Simulation summary

HfRh2Al5 in I4/mmm was studied in optPBE-vdW (remark: doubtful: it includes the strain energy of another functional's geometry), where its ΔEf equals -0.71 eV atom⁻¹.
RuRh2Al3 in P-3m1 was studied in PBEsol, where its elastic constant C33 equals 389.0 GPa, its elastic constant C44 equals 126.8 GPa, its Voigt-Reuss-Hill Poisson ratio ν_VRH equals 0.255, its vL (polycrystal) equals 6.868 km/s, its transverse wave speed cT in a polycrystalline solid equals 3.941 km/s and its Debye temperature from elastic constants equals 553.1 K.
Within EAM (force field), MoAu2 in Fd-3m (remark: doubtful: the cell is unstable against strain in DFT) is found to have a vL (polycrystal) of 4.613 km/s, a transverse wave speed cT in a polycrystalline solid of 2.111 km/s and a Debye temperature from elastic constants of 274.9 K.
RaSrMgWO6 in F-43m was studied in r2SCAN, where its conduction-band density-of-states effective mass equals 3.1 m_e, its effective DOS Nc (T = 300 K) equals 1.3e+20 cm⁻³, its ΔE to next CB equals 0.70 eV, its mh* equals 2.3 m_e, its hole DOS mass mdh equals 7.7 m_e and its effective density of states at the valence band edge at 300 K equals 5.4e+20 cm⁻³.